Simulation summary

orthorhombic Cu$_{3}$Mo [Pmmn] / PBEsol+DMFT / Sommerfeld constant 12.348 mJ/(mol K²)
rhombohedral IrNiSr$_{2}$ [R3m] / r2SCAN+rVV10 / distance to the convex hull 0.0 meV/atom / E$_{coh}$ 4.27 eV/atom / DOS at E$_{F}$ 1.07 per eV per atom / bare linear specific-heat coefficient γ$_{b}$ 10.04 mJ/(mol K²) / ρ 5.90 g/cc / energy of formation including the spin-orbit interaction -0.160 eV/atom
rhombohedral BaY$_{3}$B$_{4}$O$_{12}$ [R32] / DFT (r2SCAN) / vibrational entropy S$_{vib}$ at T = 50 K 36 J/(mol K) / vibrational entropy S$_{vib}$ at T = 100 K 118 J/(mol K) / vibrational entropy S$_{vib}$ at T = 200 K 270 J/(mol K) / vibrational entropy S$_{vib}$ at T = 298 K 394 J/(mol K) / vibrational entropy S$_{vib}$ at T = 600 K 666 J/(mol K) / vibrational entropy S$_{vib}$ at T = 1000 K 898 J/(mol K)
monoclinic Pd$_{2}$AsTe [P2$_{1}$/c] / DFT (r2SCAN) / distance to the convex hull 48 meV/atom / E$_{coh}$ 3.67 eV/atom / DOS at E$_{F}$ 0.48 per eV per atom / bare linear specific-heat coefficient γ$_{b}$ 4.52 mJ/(mol K²) / ρ 8.75 g/cc / energy of formation including the spin-orbit interaction -0.325 eV/atom
cubic Zn$_{2}$PdZr [F$\bar{4}$3m] / DFT (r2SCAN) / distance to the convex hull 33 meV/atom / E$_{coh}$ 3.67 eV/atom / DOS at E$_{F}$ 0.37 per eV per atom / bare linear specific-heat coefficient γ$_{b}$ 3.48 mJ/(mol K²) / ρ 8.49 g/cc
hexagonal BiPd [P6$_{3}$/mmc] / DFT (r2SCAN) / superconducting energy gap 0.054 meV / London penetration depth λ$_{L}$ 34 nm / coherence length ξ 2700 nm / phonon-enhanced Sommerfeld coefficient 2.7 mJ/(K² mol of formula units) / D(E$_{F}$) including both spins 0.40 per eV per atom / plasma frequency 7.0 eV [measured: BiPd (α, P21): Sommerfeld coefficient 4 mJ/(mol K²) (single crystal)]
monoclinic Zn$_{4}$Mg$_{3}$Ca$_{2}$ [C2/m] / DFT (r2SCAN) / distance to the convex hull 79 meV/atom / E$_{coh}$ 1.83 eV/atom / DOS at E$_{F}$ 0.49 per eV per atom / bare linear specific-heat coefficient γ$_{b}$ 10.44 mJ/(mol K²) / ρ 3.48 g/cc
monoclinic La$_{6}$As$_{3}$P$_{2}$S [C2/m] / r2SCAN+rVV10 / distance to the convex hull 7 meV/atom / E$_{coh}$ 5.69 eV/atom / DOS at E$_{F}$ 0.20 per eV per atom / bare linear specific-heat coefficient γ$_{b}$ 5.6 mJ/(mol K²) / ρ 5.67 g/cc
monoclinic Cu$_{5}$Pt$_{3}$ [C2/m] / DFT (r2SCAN) / distance to the convex hull 18 meV/atom / E$_{coh}$ 4.72 eV/atom / DOS at E$_{F}$ 0.49 per eV per atom / bare linear specific-heat coefficient γ$_{b}$ 9.28 mJ/(mol K²) / ρ 14.38 g/cc / energy of formation including the spin-orbit interaction -0.142 eV/atom
tetragonal Ru$_{4}$LaCaGe$_{4}$ [P4/mmm] / PBEsol+DMFT / Sommerfeld constant 13.68 mJ/(mol K²)
orthorhombic Sn$_{2}$GaBa$_{2}$ [Amm2] / DFT (r2SCAN) / distance to the convex hull 112 meV/atom / E$_{coh}$ 3.32 eV/atom / DOS at E$_{F}$ 0.43 per eV per atom / bare linear specific-heat coefficient γ$_{b}$ 5.05 mJ/(mol K²) / ρ 5.60 g/cc / energy of formation including the spin-orbit interaction -0.633 eV/atom
monoclinic Ag$_{2}$La$_{3}$Si$_{4}$ [C2/m] / DFT (r2SCAN) / distance to the convex hull 4 meV/atom / E$_{coh}$ 4.72 eV/atom / DOS at E$_{F}$ 0.51 per eV per atom / bare linear specific-heat coefficient γ$_{b}$ 10.89 mJ/(mol K²) / ρ 5.97 g/cc
orthorhombic Al$_{2}$Nb$_{3}$Ti$_{3}$ [Pmmm] / DFT (r2SCAN) / distance to the convex hull 30 meV/atom / E$_{coh}$ 5.33 eV/atom / DOS at E$_{F}$ 0.78 per eV per atom / bare linear specific-heat coefficient γ$_{b}$ 14.72 mJ/(mol K²) / ρ 5.84 g/cc
tetragonal AlCu$_{2}$BSe$_{4}$ [I$\bar{4}$] / DFT (r2SCAN) / constant-volume heat capacity at 50 K 52.0 J/(mol K) / constant-volume heat capacity at 100 K 108.0 J/(mol K) / constant-volume heat capacity at 200 K 157.6 J/(mol K) / constant-volume heat capacity at 298 K 176.8 J/(mol K) / constant-volume heat capacity at 600 K 192.8 J/(mol K) / constant-volume heat capacity at 1000 K 196.8 J/(mol K)
trigonal Ru$_{2}$PaBa$_{3}$O$_{9}$ [P$\bar{3}$m1] / DFT (r2SCAN) / distance to the convex hull 21 meV/atom / E$_{coh}$ 6.01 eV/atom / DOS at E$_{F}$ 0.12 per eV per atom / bare linear specific-heat coefficient γ$_{b}$ 4.2 mJ/(mol K²) / ρ 7.70 g/cc / energy of formation including the spin-orbit interaction -2.644 eV/atom
L12 RhMn$_{3}$ [Pm$\bar{3}$m] / DFT (r2SCAN) / constant-volume heat capacity at 50 K 20.8 J/(mol K) / constant-volume heat capacity at 100 K 59.2 J/(mol K) / constant-volume heat capacity at 200 K 86.4 J/(mol K) / constant-volume heat capacity at 298 K 93.2 J/(mol K) / constant-volume heat capacity at 600 K 98.0 J/(mol K) / constant-volume heat capacity at 1000 K 99.2 J/(mol K)
cubic ZnCo$_{3}$N [Pm$\bar{3}$m] / DFT (r2SCAN) / distance to the convex hull 0.0 meV/atom / E$_{coh}$ 4.14 eV/atom / DOS at E$_{F}$ 0.50 per eV per atom / bare linear specific-heat coefficient γ$_{b}$ 5.85 mJ/(mol K²) / ρ 8.27 g/cc
tetragonal Ni$_{2}$SrSb$_{2}$ [I4/mmm] / DFT (r2SCAN) / distance to the convex hull 7 meV/atom / E$_{coh}$ 3.80 eV/atom / DOS at E$_{F}$ 0.46 per eV per atom / bare linear specific-heat coefficient γ$_{b}$ 5.45 mJ/(mol K²) / ρ 7.00 g/cc / energy of formation including the spin-orbit interaction -0.563 eV/atom
monoclinic NbRhCa$_{2}$O$_{6}$ [P2$_{1}$/c] / DFT (r2SCAN) / vibrational entropy S$_{vib}$ at T = 50 K 7 J/(mol K) / vibrational entropy S$_{vib}$ at T = 100 K 38 J/(mol K) / vibrational entropy S$_{vib}$ at T = 200 K 118 J/(mol K) / vibrational entropy S$_{vib}$ at T = 298 K 188 J/(mol K) / vibrational entropy S$_{vib}$ at T = 600 K 339 J/(mol K) / vibrational entropy S$_{vib}$ at T = 1000 K 461 J/(mol K)
amorphous Zr$_{68}$P$_{18}$Cu$_{14}$ / DFT (r2SCAN) (remark: a learned potential made the glass) / electronic density of states at the Fermi energy 0.83 per eV per atom / unrenormalised electronic heat capacity coefficient 2.4 ×10⁻⁴ k_B/K per atom
amorphous Si54K30B16 oxide / r2SCAN+rVV10 (remark: a learned potential made the glass) / vibrational entropy at 300 K 2.18 k_B per atom / zero-point energy 95.4 meV/atom
tetragonal GaNi$_{2}$Ge$_{3}$ [P$\bar{4}$m2], double counting: fixed, bands: r2scan, kelvin: 600 / r2SCAN+DMFT at 600 K with a fixed double counting / minimum of the magnetic-ion character at the VBM and at the CBM (DMFT, 0 if gapless or if the gap is set by a wide band) 0.00 % / electronic heat capacity coefficient by DMFT 5.562 mJ/(mol K²)
Ca2AgAu6 [P-3m1] / DFT (r2SCAN) / distance to the convex hull 58 meV/atom / E$_{coh}$ 3.56 eV/atom / DOS at E$_{F}$ 0.46 per eV per atom / bare linear specific-heat coefficient γ$_{b}$ 9.63 mJ/(mol K²) / ρ 12.15 g/cc / energy of formation including the spin-orbit interaction -0.499 eV/atom
CaYO(BO3) [Pnma] / DFT (r2SCAN) / constant-volume heat capacity at 50 K 14.7 J/(mol K) / constant-volume heat capacity at 100 K 49.7 J/(mol K) / constant-volume heat capacity at 200 K 96.6 J/(mol K) / constant-volume heat capacity at 298 K 121.8 J/(mol K) / constant-volume heat capacity at 600 K 154.0 J/(mol K) / constant-volume heat capacity at 1000 K 165.9 J/(mol K)
orthorhombic TaY$_{3}$O$_{7}$ [C222$_{1}$] / r2SCAN, quasi-harmonic to first order, at constant pressure, with the electrons' part, if any / constant-pressure heat capacity C$_{p}$ at 300 K computed with the r2SCAN functional 218 J/(mol K)
tetragonal Sn$_{4}$PtPd$_{3}$Sr$_{2}$ [P$\bar{4}$m2] / DFT (r2SCAN) / distance to the convex hull 11 meV/atom / E$_{coh}$ 4.23 eV/atom / DOS at E$_{F}$ 0.44 per eV per atom / bare linear specific-heat coefficient γ$_{b}$ 10.4 mJ/(mol K²) / ρ 8.32 g/cc / energy of formation including the spin-orbit interaction -0.757 eV/atom
tetragonal In$_{7}$AuSr$_{2}$ [P4mm] / DFT (r2SCAN) / distance to the convex hull 0.0 meV/atom / E$_{coh}$ 2.87 eV/atom / DOS at E$_{F}$ 0.25 per eV per atom / bare linear specific-heat coefficient γ$_{b}$ 5.8 mJ/(mol K²) / ρ 7.07 g/cc / energy of formation including the spin-orbit interaction -0.499 eV/atom
LaCN2F [Cmcm] / DFT (r2SCAN) / min. optical phonon freq. at Γ (imag. as negative) 95.99 1/cm / linear CTE α$_{avg}$ (300 K) 12.54 10⁻⁶/K / macroscopic Grüneisen parameter at 300 K 1.738 / constant-pressure heat capacity at 300 K 92.80 J/(mol K) / S(298.15 K) 104.45 J/(mol K)
trigonal Cd$_{2}$Na$_{14}$O$_{9}$ [P$\bar{3}$] / DFT (r2SCAN) / vibrational entropy S$_{vib}$ at T = 50 K 38 J/(mol K) / vibrational entropy S$_{vib}$ at T = 100 K 162 J/(mol K) / vibrational entropy S$_{vib}$ at T = 200 K 432 J/(mol K) / vibrational entropy S$_{vib}$ at T = 298 K 638 J/(mol K) / vibrational entropy S$_{vib}$ at T = 600 K 1045 J/(mol K) / vibrational entropy S$_{vib}$ at T = 1000 K 1358 J/(mol K)
tetragonal Ir$_{6}$CrMo [P4/mmm], under uniaxial strain of -1.5% in the [100] direction / PBEsol+DMFT / Sommerfeld constant 42.504 mJ/(mol K²)
MnTi2S6 [C2/m] / r2SCAN+rVV10, harmonic / r2SCAN first phonon gap ω$_{top}$/ω$_{bottom}$ (no gap = 1) 1 / DFT-r2SCAN zero point energy 43.7 meV/atom / vibrational entropy S$_{vib}$ at 298 K (r2SCAN) 236.7 J/(mol K)
(10$\bar{1}$0) hexagonal InCoSc$_{3}$ surface [P6$_{3}$/mmc], 11.8 Å thick layer / PBEsol+DMFT / Sommerfeld constant 10.945 mJ/(mol K²)